Simulation summary

compound; space group; case; theory; remark; result
Hf₃Co₂Si₃; No. 63; -; r²SCAN; -; mean E_vac for a set of vacancies 2.24 eV
Sr3ScHf2O9; P-3m1; -; r²SCAN; -; "plasma frequency ωp 1.51 eV; Fermi-surface rms average of vF 1.99 ×10⁵ m/s; ρλ 46.0 ×10⁻¹⁶ Ω m²; lowest Drude plasma frequency 1.34 eV; ħω_p (max) 1.59 eV; resistivity × MFP along the best axis 42.3 ×10⁻¹⁶ Ω m²"
MnNi₄; No. 87; (110) slab, outermost layer half a plane of Ni, subsurface Ni, Ni and Ni; r²SCAN; -; WF 4.46 eV
NiAgAu; No. 129; -; r²SCAN; -; "avg. Bader charge (Ni) 0.19 e; avg. Bader charge (Ag) 0.11 e; avg. Bader charge (Au) -0.29 e"
TiSe₂/monolayer PdSe₂ junction; -; -; r2SCAN+rVV10; -; "unrelaxed work of separation W_sep 0.271 J/m^2; height of the monolayer above the substrate surface 3.17 angstrom; work function Φ of the contact 5.53 eV; ΔE_vac on adding the sheet -0.186 eV"
SrAgW₂O₈; No. 2; -; r²SCAN; -; absolute value of the spin moment μS at the Ag site (SOC included) 0.38 Bohr magnetons
La₄AlGe; No. 216; -; r²SCAN; -; "principal EFG component Vzz at the Al site 1.27 ×10²¹ V/m²; η of the EFG at Al 0.00; absolute value of the nuclear quadrupole coupling constant of aluminum 4.52 MHz; highest NQR transition frequency for Al 1.35 MHz; principal EFG component Vzz at the Ge site -6.32 ×10²¹ V/m²; η of the EFG at Ge 0.00"
SnS₂; No. 166; N_S, Wyckoff position 6c at (0, 0, 0.14); r2SCAN+rVV10 with HSE06 band edges; -; "ZPL for capture of a valence-band hole (initial charge state -1) 1.34 eV; Franck–Condon shift for hole capture at charge -1 0.57 eV; mean phonon energy of the q → q + 1 hole-capture transition with q = -1 27 meV; S (Huang–Rhys, lower bound) for h⁺ capture at q = -1 21.5; classical barrier for nonradiative hole capture in charge state -1 0.26 eV; luminescence band maximum for radiative capture of a hole by the defect with charge -1 0.77 eV"
BaAgScF₆; No. 163; electron carriers; HSE06 with spin–orbit coupling; -; "peak relaxation-time-normalized power factor at 300 K 3.3 ×10¹⁰ W/(m K² s); peak relaxation-time-normalized power factor at 600 K 9.1 ×10¹⁰ W/(m K² s); peak relaxation-time-normalized power factor at 900 K 16 ×10¹⁰ W/(m K² s)"
Pd₈Ge₂Bi; No. 12; -; r²SCAN; -; volume 16.1 Å³/atom
K3NaOsO6; R-3c; -; HSE06; -; "theoretical smallest direct gap 2.65 eV; bandgap calculated with spin–orbit coupling (SOC) 2.53 eV; theoretical minimum vertical band gap in the presence of SOC 2.56 eV"
C₆H₁₅NO₈; No. 4; (001) slab, outermost layer H (out of CH), subsurface H, N, half a plane of H, half a plane of H, H, C, C (out of CH) and H₂O, from the bulk band edges; HSE06; -; surface electron affinity (EA) -0.81 eV
CrPS₄; No. 12; -; r2SCAN+rVV10; -; "highest phonon frequency ω_max 620 cm⁻¹; ωLO,max at Γ 620 cm⁻¹; average phonon frequency 283 cm⁻¹; Debye temperature θD from the average phonon frequency 542 K; width of the largest phonon bandgap 90 cm⁻¹; phonon zero-point energy EZP 52.5 meV/atom"
Na₃AlF₆; No. 14; -; r²SCAN; -; "√⟨u_a²⟩ of F at 298 K 0.120 angstrom; rms vibrational amplitude of F in the b direction at 298 K 0.116 angstrom; r.m.s. amplitude of thermal vibration of F along the c-axis at T = 298 K 0.122 angstrom"
BaMg(CO₃)₂; No. 148; -; r²SCAN; -; "per-atom electron population of the occupied Ba(5p) states 6.0; Ba 5p-band center vs. VBM (occupied states) -10.83 eV; per-atom electron population of the occupied C(2p) states 1.4; C 2p-band center vs. VBM (occupied states) -6.16 eV; per-atom electron population of the occupied O(2p) states 4.9; O 2p-band center vs. VBM (occupied states) -3.33 eV"
Co₃TeO₈; No. 166; -; r2SCAN+U+rVV10; -; "color coordinate L* 50; CIE a* 2; b* -8; chroma C* 8"
Sc₄PtCu₂Al; No. 166; neutral V_Al, aluminum-rich environment; r²SCAN; -; "energy of formation with atoms fixed at their unrelaxed positions 2.29 eV; net magnetic moment change Δμ 0.0 Bohr magnetons"
La₅NiI₅; No. 12; -; HSE06; -; formation enthalpy -1.19 eV atom⁻¹
RbKPdBr₄; No. 47; -; LDA; without LO-TO splitting; top zone-centre optical mode 270 cm⁻¹
non-crystalline (SiO₂)₀.₆(BaO)₀.₄; -; -; r2SCAN+rVV10; "a learned potential made the glass; this method failed its lab check; its conductivities tend to be low"; "κAF at 100 K 0.310 W m-1 K-1; κAF at 150 K 0.389 W m-1 K-1; κAF at 200 K 0.443 W m-1 K-1; κAF at 250 K 0.483 W m-1 K-1; κAF at 400 K 0.556 W m-1 K-1; κAF at 500 K 0.583 W m-1 K-1"
Na₂Cu₂ThSe₄; No. 12; -; HSE06; -; theoretical bandgap energy 1.50 eV
MgRhIrIn; No. 216; -; r²SCAN; -; "R(450 nm) 49 %; R(550 nm) 52 %; R(633 nm) 56 %; R(650 nm) 56 %"
CsAs4O6Br; P6/mmm; -; r2SCAN+rVV10; -; valence-band separation Ev1 − Ev2 0.56 eV
Zn₄MnSe₅; No. 8; -; r²SCAN; -; isochoric specific heat capacity (298 K) 0.333 J/g·K
Ni₄InSb₁₂; No. 204; -; r²SCAN; -; "per-atom electron population of the occupied Ni(3d) states 8.9; Ni 3d-band center vs. EF (occupied states) -2.52 eV; per-atom electron population of the occupied In(5s) states 1.7; In 5s-band center vs. EF (occupied states) -4.41 eV; per-atom electron population of the occupied In(5p) states 1.4; per-atom electron population of the occupied Sb(5s) states 1.8"
chalcopyrite ZnSnSb₂; -; Li_Zn, under the most favorable growth conditions for the defect; r2SCAN+rVV10 with HSE06 band edges; -; "E_f(q = 0, EF = E_VBM) 0.70 eV; E_f(q = -1, EF = E_VBM) 0.71 eV"
GaBP₂; No. 156; -; PET-OMAD-S (machine-learned potential); -; formation enthalpy -0.16 eV atom⁻¹
Na₅ErMo₄O₁₆; No. 88; -; r²SCAN; -; "r.m.s. amplitude of thermal vibration of Na along the c-axis at T = 298 K 0.115 angstrom; u_rms of Na perpendicular to c at 298 K 0.127 angstrom; r.m.s. amplitude of thermal vibration of Er along the c-axis at T = 298 K 0.081 angstrom; u_rms of Er perpendicular to c at 298 K 0.078 angstrom; r.m.s. amplitude of thermal vibration of Mo along the c-axis at T = 298 K 0.090 angstrom; u_rms of Mo perpendicular to c at 298 K 0.084 angstrom"
ZrNi2P2; I4/mmm; -1% biaxial strain in the (100) plane; r²SCAN; -; lowest Γ-point phonon frequency excluding acoustic modes (imaginary reported as negative) 151.8 cm⁻¹
Sc₂Zn₃Al; No. 8; -; PET-OMAD-S (machine-learned potential); -; lowest Γ-point phonon frequency excluding acoustic modes (imaginary reported as negative) 52.84 cm⁻¹
Cd2OS; P3m1; at 1 GPa; LDA; -; lowest Γ-point phonon frequency excluding acoustic modes (imaginary reported as negative) 35.94 cm⁻¹
InSbS; No. 166; -; r2SCAN+rVV10; -; volume 29.6 Å³/atom